DFT results

phonons alone in PBEsol, at 300 K run on RuNi₂Ca₄C₅ (space group #5) finished: 300 K mean free path of conduction electrons = 4.0 nm